First-principles data

When electrons in CdZn2Te3 in Cc is calculated with HSE06 + SOC, the thermopower S with 1e+18 carriers/cm³ at 300 K is -217 uV/K and the thermopower S with 1e+19 carriers/cm³ at 300 K is -73 uV/K.

We ran r2SCAN + SOC on electrons as charge carriers in scheelite-type YVO$_4$ and found that its thermopower S with 1e+18 carriers/cm³ at 300 K is -716 uV/K, its thermopower S with 1e+19 carriers/cm³ at 300 K is -518 uV/K, its thermopower S with 1e+20 carriers/cm³ at 300 K is -324 uV/K and its thermopower S with 1e+21 carriers/cm³ at 300 K is -160 uV/K.

When hole carriers in Li$_2$TaO$_3$ in C2/m is calculated with HSE06 + SOC, the thermopower S with 1e+18 carriers/cm³ at 300 K is 595 uV/K, the thermopower S with 1e+19 carriers/cm³ at 300 K is 398 uV/K, the thermopower S with 1e+20 carriers/cm³ at 300 K is 208 uV/K and the thermopower S with 1e+21 carriers/cm³ at 300 K is 71 uV/K.

When holes in hexagonal perovskite RbMgH3 in P63/mmc is calculated with r2SCAN + SOC, the thermopower S with 1e+18 carriers/cm³ at 300 K is 587 uV/K, the thermopower S with 1e+19 carriers/cm³ at 300 K is 390 uV/K, the thermopower S with 1e+20 carriers/cm³ at 300 K is 199 uV/K and the thermopower S with 1e+21 carriers/cm³ at 300 K is 65 uV/K.

We ran r2SCAN + SOC on hole carriers in ZnSeO$_4$ in Cmcm and found that its thermopower S with 1e+18 carriers/cm³ at 300 K is 646 uV/K, its thermopower S with 1e+19 carriers/cm³ at 300 K is 448 uV/K, its thermopower S with 1e+20 carriers/cm³ at 300 K is 255 uV/K and its thermopower S with 1e+21 carriers/cm³ at 300 K is 97 uV/K.

When electrons in DyCuOSe in P4/nmm is calculated with HSE06 hybrid DFT, the thermopower S with 1e+18 carriers/cm³ at 300 K is -320 uV/K, the thermopower S with 1e+19 carriers/cm³ at 300 K is -142 uV/K and the thermopower S with 1e+20 carriers/cm³ at 300 K is -40 uV/K.

When holes in LaAl(BO3)2 in R-3 is calculated with HSE06 + SOC, the thermopower S with 1e+18 carriers/cm³ at 300 K is 799 uV/K, the thermopower S with 1e+19 carriers/cm³ at 300 K is 600 uV/K, the thermopower S with 1e+20 carriers/cm³ at 300 K is 403 uV/K and the thermopower S with 1e+21 carriers/cm³ at 300 K is 209 uV/K.

When holes in celestine (SrSO4) in Pnma is calculated with r2SCAN + SOC, the thermopower S with 1e+18 carriers/cm³ at 300 K is 722 uV/K, the thermopower S with 1e+19 carriers/cm³ at 300 K is 524 uV/K, the thermopower S with 1e+20 carriers/cm³ at 300 K is 327 uV/K and the thermopower S with 1e+21 carriers/cm³ at 300 K is 141 uV/K.

We ran HSE06 + SOC on electrons as charge carriers in alpha-Ca(BH$_4$)$_2$ in Fddd and found that its thermopower S with 1e+18 carriers/cm³ at 300 K is -441 uV/K, its thermopower S with 1e+19 carriers/cm³ at 300 K is -248 uV/K, its thermopower S with 1e+20 carriers/cm³ at 300 K is -89 uV/K and its thermopower S with 1e+21 carriers/cm³ at 300 K is -18 uV/K.

We ran r2SCAN + SOC on electrons in hexagonal Na3Bi in P63/mmc (remark: The undoped crystal's own electrons and holes change the coefficient by 10 μV/K or more up to 10¹⁸ per cm³ at 300 K, up to 10¹⁹ at 600 K and up to 10¹⁹ at 900 K, and the second set's often at heavier doping and lower temperature too. Those values hang on the gap, and on giving electrons and holes the same relaxation time. r2SCAN can close a real gap) and found that its thermopower S with 1e+18 carriers/cm³ at 300 K is -66 uV/K and its thermopower S with 1e+19 carriers/cm³ at 300 K is -51 uV/K.

When hole carriers in Th$_3$N$_4$ in R$\bar{3}$m is calculated with r2SCAN + SOC, the thermopower S with 1e+18 carriers/cm³ at 300 K is 630 uV/K, the thermopower S with 1e+19 carriers/cm³ at 300 K is 431 uV/K, the thermopower S with 1e+20 carriers/cm³ at 300 K is 233 uV/K and the thermopower S with 1e+21 carriers/cm³ at 300 K is 57 uV/K.

When electrons as charge carriers in Bi$_2$OS$_2$ in Cmc2$_1$ is calculated with r2SCAN + SOC (remark: The undoped crystal's own electrons and holes change the coefficient by 10 μV/K or more up to 10¹⁸ per cm³ at 900 K, and the second set's often at heavier doping and lower temperature too. Those values hang on the gap, and on giving electrons and holes the same relaxation time. r2SCAN usually makes a gap too narrow. HSE06 gives these bands a gap of 1.29 eV), the thermopower S with 1e+18 carriers/cm³ at 300 K is -368 uV/K, the thermopower S with 1e+19 carriers/cm³ at 300 K is -183 uV/K, the thermopower S with 1e+20 carriers/cm³ at 300 K is -56 uV/K and the thermopower S with 1e+21 carriers/cm³ at 300 K is -43 uV/K.

When electrons in TlBF4 in Pnma is calculated with r2SCAN + SOC, the thermopower S with 1e+18 carriers/cm³ at 300 K is -549 uV/K, the thermopower S with 1e+19 carriers/cm³ at 300 K is -352 uV/K, the thermopower S with 1e+20 carriers/cm³ at 300 K is -168 uV/K and the thermopower S with 1e+21 carriers/cm³ at 300 K is -58 uV/K.

When holes in Na2S2O8 in P-1 is calculated with r2SCAN + SOC (remark: The holes are so heavy that they may hop rather than move in bands, which the calculation assumes), the thermopower S with 1e+18 carriers/cm³ at 300 K is 787 uV/K, the thermopower S with 1e+19 carriers/cm³ at 300 K is 588 uV/K, the thermopower S with 1e+20 carriers/cm³ at 300 K is 390 uV/K and the thermopower S with 1e+21 carriers/cm³ at 300 K is 189 uV/K.

We ran HSE06 + SOC on electrons as charge carriers in AgHfF$_5$ in Immm and found that its thermopower S with 1e+18 carriers/cm³ at 300 K is -435 uV/K, its thermopower S with 1e+19 carriers/cm³ at 300 K is -242 uV/K and its thermopower S with 1e+20 carriers/cm³ at 300 K is -85 uV/K.

We ran HSE06 + SOC on holes in La3AsS6 in Cmc21 and found that its thermopower S with 1e+18 carriers/cm³ at 300 K is 607 uV/K, its thermopower S with 1e+19 carriers/cm³ at 300 K is 410 uV/K, its thermopower S with 1e+20 carriers/cm³ at 300 K is 219 uV/K and its thermopower S with 1e+21 carriers/cm³ at 300 K is 60 uV/K.

We ran r2SCAN + SOC on electrons as charge carriers in LuTe$_3$ in Cmcm (remark: The undoped crystal's own electrons and holes change the coefficient by 10 μV/K or more up to 10²¹ per cm³ at 300 K, up to 10²¹ at 600 K and up to 10²¹ at 900 K, and the second set's often at heavier doping and lower temperature too. Those values hang on the overlap, and on giving electrons and holes the same relaxation time. r2SCAN can close a real gap) and found that its thermopower S with 1e+18 carriers/cm³ at 300 K is -4 uV/K, its thermopower S with 1e+19 carriers/cm³ at 300 K is -4 uV/K and its thermopower S with 1e+21 carriers/cm³ at 300 K is -2 uV/K.

We ran r2SCAN + SOC on hole carriers in BiSbF$_8$ in P2$_1$/m (remark: The holes are so heavy that they may hop rather than move in bands, which the calculation assumes) and found that its thermopower S with 1e+18 carriers/cm³ at 300 K is 720 uV/K, its thermopower S with 1e+19 carriers/cm³ at 300 K is 521 uV/K, its thermopower S with 1e+20 carriers/cm³ at 300 K is 324 uV/K and its thermopower S with 1e+21 carriers/cm³ at 300 K is 137 uV/K.

We ran r2SCAN + SOC on hole carriers in β-TaON in P2$_1$/c and found that its thermopower S with 1e+18 carriers/cm³ at 300 K is 664 uV/K, its thermopower S with 1e+19 carriers/cm³ at 300 K is 466 uV/K, its thermopower S with 1e+20 carriers/cm³ at 300 K is 274 uV/K and its thermopower S with 1e+21 carriers/cm³ at 300 K is 128 uV/K.

When electrons as charge carriers in InCl$_3$ in C2/m is calculated with HSE06 + SOC, the thermopower S with 1e+18 carriers/cm³ at 300 K is -407 uV/K, the thermopower S with 1e+19 carriers/cm³ at 300 K is -216 uV/K, the thermopower S with 1e+20 carriers/cm³ at 300 K is -71 uV/K and the thermopower S with 1e+21 carriers/cm³ at 300 K is -40 uV/K.

We ran r2SCAN + SOC on electrons as charge carriers in K$_2$Li(NH$_2$)$_3$ in P4$_2$/m and found that its thermopower S with 1e+18 carriers/cm³ at 300 K is -410 uV/K, its thermopower S with 1e+19 carriers/cm³ at 300 K is -219 uV/K and its thermopower S with 1e+20 carriers/cm³ at 300 K is -72 uV/K.

We ran HSE06 + SOC on electrons as charge carriers in Zn$_2$SiO$_4$-III in Pnma and found that its thermopower S with 1e+18 carriers/cm³ at 300 K is -371 uV/K, its thermopower S with 1e+19 carriers/cm³ at 300 K is -184 uV/K and its thermopower S with 1e+20 carriers/cm³ at 300 K is -54 uV/K.

We ran HSE06 + SOC on electrons as charge carriers in Ag$_2$Al$_2$GeO$_6$ in C2/m and found that its thermopower S with 1e+18 carriers/cm³ at 300 K is -416 uV/K, its thermopower S with 1e+19 carriers/cm³ at 300 K is -225 uV/K and its thermopower S with 1e+20 carriers/cm³ at 300 K is -76 uV/K.

We ran HSE06 + SOC on electrons as charge carriers in vacancy-ordered double perovskite Cs$_2$TeCl$_6$ and found that its thermopower S with 1e+18 carriers/cm³ at 300 K is -584 uV/K, its thermopower S with 1e+19 carriers/cm³ at 300 K is -387 uV/K, its thermopower S with 1e+20 carriers/cm³ at 300 K is -201 uV/K and its thermopower S with 1e+21 carriers/cm³ at 300 K is -65 uV/K.

When hole carriers in rock-salt PbSe in Fm$\bar{3}$m is calculated with HSE06 + SOC, the thermopower S with 1e+18 carriers/cm³ at 300 K is 250 uV/K, the thermopower S with 1e+19 carriers/cm³ at 300 K is 115 uV/K and the thermopower S with 1e+20 carriers/cm³ at 300 K is 53 uV/K.

We ran HSE06 hybrid DFT on holes in TbBi in Fm-3m and found that its thermopower S with 1e+18 carriers/cm³ at 300 K is -5 uV/K, its thermopower S with 1e+19 carriers/cm³ at 300 K is -5 uV/K, its thermopower S with 1e+20 carriers/cm³ at 300 K is -4 uV/K and its thermopower S with 1e+21 carriers/cm³ at 300 K is 4 uV/K.

We ran HSE06 + SOC on holes in Ag2MgSnSe4 in I-4 and found that its thermopower S with 1e+18 carriers/cm³ at 300 K is 458 uV/K, its thermopower S with 1e+19 carriers/cm³ at 300 K is 271 uV/K, its thermopower S with 1e+20 carriers/cm³ at 300 K is 135 uV/K and its thermopower S with 1e+21 carriers/cm³ at 300 K is 56 uV/K.

When hole carriers in Ca$_3$Ta$_4$O$_{12}$F$_2$ in R$\bar{3}$m is calculated with HSE06 + SOC, the thermopower S with 1e+18 carriers/cm³ at 300 K is 732 uV/K, the thermopower S with 1e+19 carriers/cm³ at 300 K is 534 uV/K, the thermopower S with 1e+20 carriers/cm³ at 300 K is 336 uV/K and the thermopower S with 1e+21 carriers/cm³ at 300 K is 142 uV/K.

We ran HSE06 + SOC on hole carriers in ordered Mg$_{0.5}$Cd$_{0.5}$S in P$\bar{4}$m2 and found that its thermopower S with 1e+18 carriers/cm³ at 300 K is 588 uV/K, its thermopower S with 1e+19 carriers/cm³ at 300 K is 393 uV/K, its thermopower S with 1e+20 carriers/cm³ at 300 K is 214 uV/K and its thermopower S with 1e+21 carriers/cm³ at 300 K is 90 uV/K.

When electrons as charge carriers in TlCu$_3$Se$_2$ in C2/m is calculated with HSE06 + SOC, the thermopower S with 1e+18 carriers/cm³ at 300 K is -435 uV/K, the thermopower S with 1e+19 carriers/cm³ at 300 K is -246 uV/K, the thermopower S with 1e+20 carriers/cm³ at 300 K is -110 uV/K and the thermopower S with 1e+21 carriers/cm³ at 300 K is -35 uV/K.

When electrons as charge carriers in SrAl$_2$(P$_2$O$_7$)$_2$ in P$\bar{1}$ is calculated with r2SCAN + SOC, the thermopower S with 1e+18 carriers/cm³ at 300 K is -435 uV/K, the thermopower S with 1e+19 carriers/cm³ at 300 K is -242 uV/K, the thermopower S with 1e+20 carriers/cm³ at 300 K is -86 uV/K and the thermopower S with 1e+21 carriers/cm³ at 300 K is -21 uV/K.

We ran r2SCAN + SOC on electrons as charge carriers in Na$_2$ZnSiO$_4$ in Pc and found that its thermopower S with 1e+18 carriers/cm³ at 300 K is -386 uV/K, its thermopower S with 1e+19 carriers/cm³ at 300 K is -197 uV/K and its thermopower S with 1e+20 carriers/cm³ at 300 K is -61 uV/K.